| Compound | Symmetry | System | Theory | Calculated bandgap [eV] | expt. |
|---|---|---|---|---|---|
| monoclinic CuC₄N₃ | C2/c | - | r2SCAN+rVV10 | 2.1 | - |
| β-PbO | Pbcm | - | DFT-HSE06 | 3.0 | band gap = 2.7 eV (orthorhombic, indirect) |
| rhombohedral Zr₆CrI₁₂ | R3̄ | - | DFT-HSE06 | 1.6 | - |
| trigonal AlMoN₂ | P3m1 | - | TPSS | 0.0 | - |
| orthorhombic IrPS | Pmn2₁ | start: r²SCAN | GW (G0W0@r2SCAN) | 1.9 | - |
| trigonal Cu₂CeP₂ | P3̄m1 | - | DFT-r2SCAN | 0.4 | - |
| monoclinic HgPd₂P₂S₂ | P2₁/c | - | r2SCAN+rVV10 | 0.6 | - |
| monoclinic GaNaBrCl₃ | Cm | - | DFT-HSE06 | 5.1 | - |
| zinc-blende indium(III) phosphide | - | under an applied pressure of 6 GPa | GW (G0W0@PBE) | 1.8 | InP (F-43m) at ambient pressure: band gap = 1.35 eV (300 K) |
| K2PdP2 | Cmcm | - | DFT-HSE06 | 0.0 | - |
| tetragonal sodium tetrafluoroaurate | I4/mcm | -1% isotropic strain within the (110) plane | PBE0@PBE | 4.8 | - |
| moissanite-6H (silicon carbide) | - | +1.5% uniaxial deformation along [0001] | DFT-PBEsol | 1.9 | unstrained SiC (6H, P63mc): band gap = 3.0 eV (300 K) |
| orthorhombic SrLiPo₃ | Cmcm | - | r2SCAN+rVV10 | 0.0 | - |
| CsCl-type rhodium aluminide | - | under an applied pressure of 6 GPa | DFT (LDA) | 0.0 | - |
| hexagonal RuB₂S₃ | P6₃22 | - | DFT-r2SCAN | 0.0 | - |
| Hf2SnTeSe4 | P3m1 | - | DFT-HSE06 | 0.0 | - |
| orthorhombic Tl₃SeBr | Cmcm | - | DFT-HSE06 | 0.5 | - |
| cubic Ni₄FeTh | F4̄3m | - | DFT-r2SCAN | 0.0 | - |
| (100) tetragonal NiCoIrSi₆ surface | I4mm | d_slab = 3.8 Å | DFT-PBE | 0.0 | - |
| cubic K₃BF₆ | Fm3̄m | - | DFT-HSE06 | 8.6 | - |
| orthorhombic GaInMgO₄ | Imma | - | DFT (LDA) | 2.0 | - |
| cubic ReTeS | F4̄3m | - | DFT-HSE06 | 0.6 | - |
| hexagonal SnCa₃O | P6₃/mmc | - | DFT-HSE06 | 0.9 | - |
| rhombohedral Bi₃LuO₆ | R3 | - | DFT-HSE06 | 3.3 | - |